Computed values

beta-GaN was studied in TPSS, where its conventional cell volume (Z = 4) equals 92.91 Å³. trigonal Ge2SnS3 (#164) was studied in B3LYP, where its unit cell volume equals 137.0 Å³ and its number of formula units Z equals 1. Within DFT-r2SCAN, cubic ZnSe is found to have a conventional cell volume (Z = 4) of 181.7 Å³. Zn5HgS4Se2 (Cm) was studied in DFT-PBE, where its cell volume V (Z = 2) equals 545.4 Å³ and its volume per atom equals 22.73 Å³.